MoPd₅Ag₂ (I4/mmm, No. 139)
functional: r2SCAN meta-GGA
plasma frequency: 3.44 eV
rms Fermi velocity: 3.38 ×10⁵ m/s
resistivity times mean free path: 15.8 ×10⁻¹⁶ Ω m²
lowest plasma frequency: 2.68 eV
highest plasma frequency: 3.77 eV
resistivity times mean free path along best axis: 13.6 ×10⁻¹⁶ Ω m²

Y4Sn2Ge (C2/m)
functional: HSE06 hybrid DFT
sizes of the largest moments within atomic spheres (Y): 0.14 μB

U4FeGa12 (Im-3m)
functional: r2SCAN meta-GGA
remark: without LO-TO splitting
highest zone-center phonon: 247 cm-1

MgSbO2F (P21/m)
functional: HSE06+BSE
binding energy of the lowest direct exciton: 0.658 eV
energy of the lowest bright exciton: 4.066 eV
refractive index at 589 nm with excitons: 2.136

ScInO₃ (Pnma, No. 62)
functional: r2SCAN meta-GGA
nearest neighbours (Sc–O): 2.05 Å
nearest neighbours (In–O): 2.10 Å

Ti₂Fe₂Co₂InGa (P-4m2, No. 115)
functional: r2SCAN meta-GGA
mean Bader charge (Ti): 1.27 e
mean Bader charge (Fe): -0.46 e
mean Bader charge (Co): -0.67 e
mean Bader charge (In): -0.14 e
mean Bader charge (Ga): -0.14 e

NaRhZrO4 (Imma), Rh on Na's site
functional: r²SCAN with HSE06 band edges
remark: further charges may be stable
transition level above valence band (-2/-4): 2.56 eV
transition level below conduction band (-2/-4): 0.52 eV

Pd₄CuSb₂ (P4/mmm, No. 123)
functional: r2SCAN meta-GGA
electrons per atom (filled shells, Sb 5p): 3.4
band centre from the Fermi level (filled shells, Sb 5p): -4.34 eV

SrIrGe2 (Cmcm)
functional: r2SCAN meta-GGA
elastic constant (C11): 136 GPa
elastic constant (C12): 55.8 GPa
elastic constant (C13): 60.2 GPa
elastic constant (C22): 171 GPa
elastic constant (C23): 91.5 GPa
elastic constant (C33): 119 GPa

La4VOSe6 (P63mc)
functional: HSE06 hybrid DFT
calculated band gap: 2.92 eV

Co3Ni2 (P4/mmm)
functional: r2SCAN meta-GGA
shear modulus: 97.4 GPa
Young's modulus: 255 GPa
Poisson ratio: 0.31
density: 9.16 g/cm³
hydrostatic bulk modulus: 219 GPa
universal anisotropy index: 2.7

LaPd₄In₂Sn (R-3m, No. 166)
functional: r2SCAN meta-GGA
states at the Fermi level: 0.49 per eV per atom

LaRh2Ir (R-3m)
functional: HSE06 hybrid DFT
calculated band gap: 0.00 eV

Mn3Ni5 (Cmmm)
functional: r2SCAN meta-GGA
percent change of axes for 1 percent of volume (a): 0.26
percent change of axes for 1 percent of volume (b): 0.37
percent change of axes for 1 percent of volume (c): 0.37

Pd2IrSe2 (Ibam)
functional: r2SCAN meta-GGA
nearest neighbours (Ir–Se): 2.46 Å
nearest neighbours (Pd–Se): 2.46 Å

D019 Ti3Sn (P63/mmc), In substituting for Sn, 1 in 6
functional: WC
remark: doubtful: it includes the strain energy of another functional's geometry
substitution energy: 0.64 eV

CaBi₂TiO₆ (R3, No. 146)
functional: r2SCAN meta-GGA
calculated band gap: 3.34 eV

3C-Ag (111) covered by rhombohedral Pd₂₀Te₇ (10-11)
functional: r²SCAN+rVV10
work of separation: 2.25 J/m²
shortest distance across: 2.66 Å
contact potential: 0.263 eV

Ba₄As₂O (Cmce, No. 64)
functional: HSE06 hybrid DFT
calculated least direct gap: 1.38 eV
calculated band gap with spin-orbit coupling: 1.32 eV

Rb₂Ag₂ZrSe₄ (C222, No. 21), under 4 GPa pressure
functional: PET-OMAD-S (machine-learned potential)
volume: 25.6 Å³/atom

InAl₃N₄ (Cm, No. 8), (010)-oriented surface, top layer InAl₃N₄, then InAl₃N₄
functional: r2SCAN meta-GGA
surface energy: 1.95 J/m2

BaZn₂Si₂O₇ (Cmcm, No. 63), Al_Zn center
functional: DD-RSH-CAM
remark: further charges may be stable
transition level above valence band (+1/-1): 7.22 eV
transition level below conduction band (+1/-1): 0.43 eV

Ce₂Co₁₅Ga₂ (R-3m, No. 166)
functional: r2SCAN meta-GGA
calculated band gap: 0.00 eV

MgAg₆Al (P-6m2, No. 187)
functional: r2SCAN meta-GGA
unscreened plasma energy of free electrons: 7.19 eV
least unscreened plasma energy over polarisations: 6.64 eV
lowest plasmon: 7.71 eV
plasmonic quality −ε1/ε2 at 633 nm: 2.8
sunlight absorbed by an opaque piece: 16 %
daylight through a 10 nm film: 40 %